Computed values

According to r2SCAN, orthorhombic intermetallic La2RhIn3 (Pmm2) has an In 5s electron count per atom (filled states) of 1.1, an occupied In 5s band center relative to the Fermi level of -5.71 eV, an In 5p electron count per atom (filled states) of 2.0 and an occupied In 5p band center relative to the Fermi level of -2.07 eV.

According to r2SCAN, cubic Pr21Fe8C12Bi7 (Fm-3m) has a Pr 5d electron count per atom (filled states) of 2.1, an occupied Pr 5d band center relative to the Fermi level of -2.17 eV, a Fe 3d electron count per atom (filled states) of 6.6, an occupied Fe 3d band center relative to the Fermi level of -2.74 eV, a C 2p electron count per atom (filled states) of 3.2 and an occupied C 2p band center relative to the Fermi level of -3.10 eV.

At the r2SCAN level, orthorhombic CaSF (Cmce) shows a S 3p electron count per atom (filled states) of 4.7, a sulfur 3p band centre (filled states only, valence band top at zero) of -3.61 eV, a F 2p electron count per atom (filled states) of 5.8 and a fluorine 2p band centre (filled states only, valence band top at zero) of -6.55 eV.

At the r2SCAN+U level, rhombohedral LaFe3(BO3)4 (lanthanum iron borate) (R32) shows a B 2p electron count per atom (filled states) of 1.0, a boron 2p band centre (filled states only, valence band top at zero) of -4.77 eV, an O 2p electron count per atom (filled states) of 5.0 and an oxygen 2p band centre (filled states only, valence band top at zero) of -3.17 eV.

At the r2SCAN+U+rVV10 level, monoclinic V3SCl7 (Cm) shows a V 3d electron count per atom (filled states) of 3.4, a vanadium 3d band centre (filled states only, valence band top at zero) of -1.99 eV, a S 3p electron count per atom (filled states) of 4.6, a sulfur 3p band centre (filled states only, valence band top at zero) of -2.01 eV, a Cl 3p electron count per atom (filled states) of 5.4 and a chlorine 3p band centre (filled states only, valence band top at zero) of -3.08 eV.

According to r2SCAN, trigonal titanium niobium aluminum carbide (Ti3NbAl2C2) (P3m1) has a Ti 3d electron count per atom (filled states) of 2.8, an occupied Ti 3d band center relative to the Fermi level of -2.22 eV, a Nb 4d electron count per atom (filled states) of 4.1, an occupied Nb 4d band center relative to the Fermi level of -2.76 eV, an Al 3p electron count per atom (filled states) of 2.3 and an occupied Al 3p band center relative to the Fermi level of -2.56 eV.

According to r2SCAN, tetragonal intermetallic NbMnGa2 (P4/mmm) has a Nb 4d electron count per atom (filled states) of 4.6, an occupied Nb 4d band center relative to the Fermi level of -2.54 eV, a Mn 3d electron count per atom (filled states) of 5.6, an occupied Mn 3d band center relative to the Fermi level of -2.81 eV, a Ga 4s electron count per atom (filled states) of 1.0 and an occupied Ga 4s band center relative to the Fermi level of -7.40 eV.

At the r2SCAN level, orthorhombic intermetallic Rb3GaPb4 (Pmmn) shows a Rb 4p electron count per atom (filled states) of 6.0, an occupied Rb 4p band center relative to the Fermi level of -13.09 eV, a Ga 4s electron count per atom (filled states) of 1.2, an occupied Ga 4s band center relative to the Fermi level of -6.13 eV, a Ga 4p electron count per atom (filled states) of 2.2 and an occupied Ga 4p band center relative to the Fermi level of -2.88 eV.

At the r2SCAN level, PtAu3In2 (C2/m) shows a Pt 5d electron count per atom (filled states) of 9.1, an occupied Pt 5d band center relative to the Fermi level of -3.29 eV, an Au 5d electron count per atom (filled states) of 9.7, an occupied Au 5d band center relative to the Fermi level of -4.49 eV, an In 5s electron count per atom (filled states) of 1.2 and an occupied In 5s band center relative to the Fermi level of -5.90 eV.

According to r2SCAN, orthorhombic intermetallic Nb4VMo3 (Pmmm) has a Nb 4d electron count per atom (filled states) of 4.2, an occupied Nb 4d band center relative to the Fermi level of -2.06 eV, a V 3d electron count per atom (filled states) of 3.8, an occupied V 3d band center relative to the Fermi level of -1.45 eV, a Mo 4d electron count per atom (filled states) of 5.3 and an occupied Mo 4d band center relative to the Fermi level of -2.00 eV.

At the r2SCAN+rVV10 level, tetragonal NaInGeTe4 (I-4) shows a Te 5s electron count per atom (filled states) of 1.8, a tellurium 5s band centre (filled states only, valence band top at zero) of -10.26 eV, a Te 5p electron count per atom (filled states) of 4.4 and a tellurium 5p band centre (filled states only, valence band top at zero) of -1.63 eV.

According to r2SCAN, cubic cesium molybdenum fluoride (CsMoF7) (Pa-3) has a Cs 5p electron count per atom (filled states) of 6.0, a cesium 5p band centre (filled states only, valence band top at zero) of -3.31 eV, a Mo 4d electron count per atom (filled states) of 2.9, a molybdenum 4d band centre (filled states only, valence band top at zero) of -4.21 eV, a F 2p electron count per atom (filled states) of 5.5 and a fluorine 2p band centre (filled states only, valence band top at zero) of -1.69 eV.

According to r2SCAN, tetragonal zirconium platinum antimonide (ZrPt9Sb2) (P4/mmm) has a Zr 4d electron count per atom (filled states) of 2.9, an occupied Zr 4d band center relative to the Fermi level of -4.01 eV, a Pt 5d electron count per atom (filled states) of 9.0, an occupied Pt 5d band center relative to the Fermi level of -3.47 eV, a Sb 5s electron count per atom (filled states) of 1.7 and an occupied Sb 5s band center relative to the Fermi level of -10.16 eV.

According to r2SCAN+U+rVV10, TlWH2Cl8 (P-1) has a Cl 3p electron count per atom (filled states) of 5.3 and a chlorine 3p band centre (filled states only, valence band top at zero) of -2.64 eV.

At the r2SCAN+U level, triclinic Na2FeGeF6 (P1) shows a F 2p electron count per atom (filled states) of 5.7 and a fluorine 2p band centre (filled states only, valence band top at zero) of -4.94 eV.

At the r2SCAN level, tetragonal intermetallic Pt5Zn4Al (P4/mmm) shows a Pt 5d electron count per atom (filled states) of 9.2, an occupied Pt 5d band center relative to the Fermi level of -3.76 eV, a Zn 3d electron count per atom (filled states) of 10, an occupied Zn 3d band center relative to the Fermi level of -7.53 eV, an Al 3p electron count per atom (filled states) of 2.3 and an occupied Al 3p band center relative to the Fermi level of -5.38 eV.

According to r2SCAN+U+rVV10, KNaCoBr4 (P21/m) has a K 3p electron count per atom (filled states) of 6.0, a potassium 3p band centre (filled states only, valence band top at zero) of -12.14 eV, a Co 3d electron count per atom (filled states) of 7.3, a cobalt 3d band centre (filled states only, valence band top at zero) of -3.00 eV, a Br 4p electron count per atom (filled states) of 5.6 and a bromine 4p band centre (filled states only, valence band top at zero) of -1.35 eV.

At the r2SCAN level, monoclinic tantalum niobium nickel phosphide (TaNbNiP) (P21/m) shows a P 3p electron count per atom (filled states) of 3.7 and an occupied P 3p band center relative to the Fermi level of -5.32 eV.

At the r2SCAN level, monoclinic magnesium niobium cobalt antimonide (MgNb2Co3Sb3) (Cc) shows a Sb 5p electron count per atom (filled states) of 3.8 and an antimony 5p band centre (filled states only, valence band top at zero) of -3.61 eV.

According to r2SCAN+rVV10, rhombohedral Na3USb3Se8 (R-3m) has a Se 4p electron count per atom (filled states) of 4.6 and a selenium 4p band centre (filled states only, valence band top at zero) of -2.64 eV.

According to r2SCAN+U+rVV10, monoclinic manganese chromium bromide (MnCrBr6) (C2/m) has a Mn 3d electron count per atom (filled states) of 5.2, an occupied Mn 3d band center relative to the Fermi level of -3.95 eV, a Cr 3d electron count per atom (filled states) of 4.6, an occupied Cr 3d band center relative to the Fermi level of -2.62 eV, a Br 4p electron count per atom (filled states) of 5.4 and an occupied Br 4p band center relative to the Fermi level of -2.25 eV.

According to r2SCAN+U, tetragonal strontium copper fluoride (Sr2CuF6) (I4/mmm) has a Cu 3d electron count per atom (filled states) of 9.1, a copper 3d band centre (filled states only, valence band top at zero) of -3.58 eV, a F 2p electron count per atom (filled states) of 5.8 and a fluorine 2p band centre (filled states only, valence band top at zero) of -3.69 eV.

At the r2SCAN level, ullmannite-type IrSbS shows an Ir 5d electron count per atom (filled states) of 8.0, an iridium 5d band centre (filled states only, valence band top at zero) of -2.36 eV, a Sb 5s electron count per atom (filled states) of 1.6, an antimony 5s band centre (filled states only, valence band top at zero) of -9.07 eV, a Sb 5p electron count per atom (filled states) of 3.0 and an antimony 5p band centre (filled states only, valence band top at zero) of -3.35 eV.

At the r2SCAN+rVV10 level, C10H5Ag2N3O4 (Cc) shows a N 2p electron count per atom (filled states) of 3.5, a nitrogen 2p band centre (filled states only, valence band top at zero) of -5.00 eV, a H 1s electron count per atom (filled states) of 0.6 and a hydrogen 1s band centre (filled states only, valence band top at zero) of -6.89 eV.